{"formula": "La₂Ir₄SbAs₃", "sg": "P4̄m2", "xc": "r²SCAN", "real part ε1 of the complex permittivity for 633 nm light": 4.1, "optical dielectric constant (imaginary part, 633 nm)": 18}
{"formula": "full-Heusler Co₂ZrSn", "xc": "r²SCAN", "one-dimensional r.m.s. amplitude of vibration of cobalt atoms at 298 K [angstrom]": 0.072, "one-dimensional r.m.s. amplitude of vibration of zirconium atoms at 298 K [angstrom]": 0.059, "one-dimensional r.m.s. amplitude of vibration of tin atoms at 298 K [angstrom]": 0.062}
{"formula": "Tl₂AsHS₄", "sg": "P1", "xc": "r²SCAN + SOC", "spin-splitting energy ΔE (VB) [meV]": 17, "SOC-induced conduction-band spin splitting [meV]": 220}
{"formula": "amorphous 86.6HfO₂·10.3SiO₂·3.1La₂O₃", "xc": "r²SCAN with HSE06's shift", "remark": "a learned potential made the glass", "calculated Tauc gap energy ET [eV]": 5.502, "index of refraction at 633 nm": 2.043}
{"formula": "MgVO(AsO₄)", "sg": "P2₁2₁2₁", "xc": "r²SCAN", "formation energy per atom [eV/atom]": -2.14}
{"formula": "CoNi₄Rh₂Ir", "sg": "P2/m", "xc": "r²SCAN", "closest Co–Ni contact distance [angstrom]": 2.52, "closest Ni–Ir contact distance [angstrom]": 2.55, "closest Ni–Rh contact distance [angstrom]": 2.58, "nearest-neighbour spacing d(Rh–Rh) [angstrom]": 2.58}
{"formula": "Cs₃AsO", "sg": "Cm", "xc": "r²SCAN", "net magnetic moment μ [μ_B/atom]": 0.00}
{"formula": "V₂In", "sg": "I4/mmm", "xc": "r²SCAN", "average partial charge on vanadium by Bader partitioning [e]": 0.29, "average partial charge on indium by Bader partitioning [e]": -0.58}